Simulation summary

Rh2VGe [Pmmn]
functional: r²SCAN
electrons per atom (filled shells, Ge 4p): 2.9
band centre from the Fermi level (filled shells, Ge 4p): -4.60 eV

InGa5Al [P4/mmm]
functional: r²SCAN
electrons per atom (filled shells, Ga 4p): 1.9
band centre from the Fermi level (filled shells, Ga 4p): -4.25 eV
electrons per atom (filled shells, Al 3p): 1.8
band centre from the Fermi level (filled shells, Al 3p): -5.09 eV